Calculated properties

CaMgAgIn (F-43m) by r2SCAN meta-GGA → energy above hull 88 meV/atom, cohesive energy 2.58 eV/atom, states at Fermi level 0.48 per eV per atom, unenhanced Sommerfeld coefficient 4.56 mJ/(mol K²), density 5.16 g/cm³
ZrTi7N8 (Fm-3m) by r2SCAN meta-GGA → vibrational entropy (50 K) 5 J/(mol K), vibrational entropy (100 K) 42 J/(mol K), vibrational entropy (200 K) 152 J/(mol K), vibrational entropy (298 K) 258 J/(mol K), vibrational entropy (600 K) 494 J/(mol K), vibrational entropy (1000 K) 688 J/(mol K)
Mg2PdGa6 (C2/m) by r2SCAN meta-GGA → energy above hull 57 meV/atom, cohesive energy 2.94 eV/atom, states at Fermi level 0.30 per eV per atom, unenhanced Sommerfeld coefficient 6.30 mJ/(mol K²), density 6.03 g/cm³
GaAl3N4 (P-43m) by r2SCAN meta-GGA → isochoric heat capacity (50 K) 5.6 J/(mol K), isochoric heat capacity (100 K) 28.8 J/(mol K), isochoric heat capacity (200 K) 83.2 J/(mol K), isochoric heat capacity (298 K) 124.0 J/(mol K), isochoric heat capacity (600 K) 174.4 J/(mol K), isochoric heat capacity (1000 K) 189.6 J/(mol K)